Simulation summary

PBEsol run on orthorhombic Pb3ZrTiRuO9 [Amm2], +2.4% biaxial strain parallel to (100), zero out-of-plane strain finished: electronic density of states near the Fermi level (within about 0.4 eV) = 0.222 states/eV per atom, spin polarization near E_F = -35.61 %, largest on-site spin moment = 1.060 μB, strain energy = 13.18 meV atom⁻¹, average in-plane stress (tensile positive) = 6.143 GPa
r2SCAN run on orthorhombic vanadium rhodium phosphide VRhP [Pnma] finished: elastic stiffness constant C44 = 109 GPa, elastic stiffness constant C55 = 119 GPa, elastic stiffness constant C66 = 122 GPa
r2SCAN+rVV10 with HSE06 band edges run on monoclinic C16H6O8Pb2 [C2/m], O-site Cl (Cl_O), on the 8j site with fractional coordinates 0.2, 0.19, 0.79 finished: (+1/0) CTL above the VBM = 2.08 eV, (+1/0) CTL below the CBM = 1.17 eV
r2SCAN+rVV10 run on MgAu2F8 [C2/m], (110) surface, ending in F over AuF, from the bulk band edges finished: surface ionisation energy = 9.47 eV
WC run on cubic Laves phase ZrCo2, -1.6% uniaxial strain parallel to [001] finished: electronic density of states near the Fermi level (within about 0.2 eV) = 1.257 states/eV per atom
HSE06 run on monoclinic Cu2CdSiSe2S2 [C2] finished: theoretical minimum direct band gap = 1.87 eV, theoretical fundamental gap including spin–orbit effects = 1.86 eV
r2SCAN run on tetragonal ordered HgSn0.5Si0.5P2 [I-4], at 300 kelvin finished: lattice heat conductivity = 2.1 W/(m K), lattice thermal conductivity without isotope scattering = 2.1 W/(m K), lattice thermal conductivity at a crystallite size of 100 nm = 1.1 W/(m K), phononic thermal diffusivity = 1.3 mm²/s, isochoric volumetric heat capacity = 1.58 MJ/(m³ K), specific-heat-weighted anharmonic phonon linewidth in percent of frequency = 1.4
r2SCAN+rVV10 with HSE06 band edges run on monoclinic Sr2AlGeP [P21/m], Al-site Ni (Ni_Al) finished: E_ZPL (hole capture, initial charge -1) = 0.36 eV, structural relaxation energy after a defect of charge -1 captures a hole = 0.17 eV, mean phonon energy E_ph for capture of a hole by the -1 charge state = 24 meV, lower bound on the Huang–Rhys factor S for hole capture in charge state -1 = 7.0, classical activation energy for non-radiative capture of a hole by the defect with charge -1 = 0.06 eV
r2SCAN run on rhombohedral Ba-Ag-Zn compound BaAgZn2 [R3m] finished: plasma energy = 5.03 eV, root mean square (RMS) electron velocity on the Fermi surface = 7.04 ×10⁵ m/s, product of electrical resistivity ρ and carrier mean free path λ = 15.5 ×10⁻¹⁶ Ω m², lowest Drude plasma frequency = 2.61 eV, maximum Drude plasma frequency = 5.88 eV, product of bulk resistivity and mean free path (ρ_0λ) along the optimal axis = 11.9 ×10⁻¹⁶ Ω m²
HSE06 run on hexagonal calcium gallium arsenide CaGa2As2 [P63/mmc] finished: theoretical minimum direct band gap = 0.67 eV, theoretical fundamental gap including spin–orbit effects = 0.46 eV
PET-OMat-S (machine-learned potential) run on rhombohedral lanthanum cobalt silicide La2CoSi [R3m] finished: lowest optical-branch frequency at the BZ center (negative for an imaginary mode) = 61.24 cm-1
r2SCAN run on orthorhombic Pt-Zn-Al compound Pt3Zn2Al [Cmmm] finished: volume = 14.2 Å3/atom
OFR2 run on trigonal cesium lithium tin chloride CsLiSnCl6 [P312] finished: CBM effective mass = 1.13 m_e
r2SCAN run on orthorhombic BiCuSF2 [Cmcm] finished: electron effective mass along b = 0.32 m_e, effective mass of electrons along the crystallographic a axis = 0.38 m_e, electron effective mass along the c axis = 1.1 m_e
r2SCAN run on rhombohedral Al4BN4P [R3m] finished: volume = 10.8 Å3/atom
r2SCAN run on triclinic magnesium zinc silicide Mg2ZnSi2 [P-1] finished: formation energy = -0.03 eV/atom
r2SCAN+rVV10 run on amorphous Si20.2Ge8.2Al5.8O65.7 (remark: a learned potential made the glass) finished: Born effective charge averaged over Al atoms = 2.66 e, Born effective charge averaged over Ge atoms = 3.14 e, Born effective charge averaged over O atoms = -1.62 e, Born effective charge averaged over Si atoms = 3.21 e
r2SCAN run on rhombohedral Ba-In compound Ba4In3 [R-3m] finished: Ba–In nearest-neighbor distance = 3.64 Å
r2SCAN run on Ta5Cr [C2/m], -1% uniaxial strain along [001] finished: lowest optical-branch frequency at the BZ center (negative for an imaginary mode) = 101.1 cm-1
r2SCAN run on Tutton's salt K2Zn(SO4)2·6H2O finished: formation energy = -1.39 eV/atom
r2SCAN run on orthorhombic VAsO4 [Pnna] finished: magnitude of the As quadrupole coupling constant = 195 MHz, highest-frequency As NQR line = 105 MHz
r2SCAN run on cubic potassium yttrium neptunium oxide K2YNpO6 [Fm-3m] finished: average QTAIM atomic volume of K = 18.3 Å^3, average QTAIM atomic volume of Y = 12.4 Å^3, average QTAIM atomic volume of Np = 13.0 Å^3, average QTAIM atomic volume of O = 15.4 Å^3
r2SCAN+rVV10 run on monoclinic sodium thallium gadolinium iodide Na2TlGdI6 [C2] finished: average QTAIM atomic volume of Na = 10.1 Å^3, average QTAIM atomic volume of Tl = 33.1 Å^3, average QTAIM atomic volume of Gd = 18.3 Å^3, average QTAIM atomic volume of I = 54.2 Å^3
PET-MAD-S 1.6 (machine-learned potential) run on orthorhombic ordered Hf0.5Zr0.5TaSi [Fmm2] finished: volume = 17.3 Å3/atom
MACE-MPA-0 (machine-learned potential) run on TiOsFeAl [F-43m], +3.6% biaxial strain in the (001) plane finished: volume = 14.2 Å3/atom
MACE-MPA-0 (machine-learned potential) run on cubic La-Y-In-Ga compound LaYInGa [F-43m], (110) face, 7.9 Å thick film finished: surface energy γ = 0.82 J/m2
r2SCAN run on trigonal ScZr8Co9Ni3Sn9 [P31m] finished: energy above the convex hull of competing phases = 27 meV atom⁻¹, Fermi-level density of states = 0.48 per eV per atom
r2SCAN run on tetragonal barium nickel gallium germanide Ba2Ni4Ga3Ge [P-4m2] finished: plasma energy = 4.13 eV, root mean square (RMS) electron velocity on the Fermi surface = 4.46 ×10⁵ m/s, product of electrical resistivity ρ and carrier mean free path λ = 13.4 ×10⁻¹⁶ Ω m², lowest Drude plasma frequency = 2.40 eV, maximum Drude plasma frequency = 4.77 eV, product of bulk resistivity and mean free path (ρ_0λ) along the optimal axis = 10.2 ×10⁻¹⁶ Ω m²
PET-OMAD-S (machine-learned potential) run on Sc2InAlN4 [R-3m] (remark: without LO-TO splitting) finished: highest-frequency Γ mode without LO–TO splitting = 665 cm-1
LDA run on antifluorite dimagnesium plumbide finished: theoretical energy band gap = 0.00 eV
Eliashberg theory (on r2SCAN's linear response, with PBEsol's spin-orbit correction) run on tetragonal hafnium tungsten silicide Hf2WSi2 [P4/mbm] finished: Sommerfeld coefficient γ (r2SCAN, SOC-corrected where applicable) = 2.85 mJ/(mol K²), superconducting transition temperature from anisotropic Eliashberg theory in r2SCAN, including any correction for spin-orbit coupling = 0.0 K, electron-phonon coupling strength = 0.20, superconducting T_c within the isotropic approximation to Eliashberg theory = 0.0 K, r2SCAN λ⟨ω²⟩ with spin-orbit correction where applied = 100 meV², logarithmic moment ω_log of the Eliashberg spectral function at the r2SCAN level, after any spin-orbit correction = 16.1 meV
r2SCAN run on Cu2Zr2O5 [P-1] finished: density = 6.04 g/cc, energy above the convex hull of competing phases = 73 meV atom⁻¹, energy of cohesion = 6.30 eV/atom